Computed values

compound & symmetry & method & spectral position of the reflectivity minimum [nm] & reflectance at the dip [%] \\
\hline
Ca2Ag3Ge & Fmmm & r²SCAN & 520 & 55 \\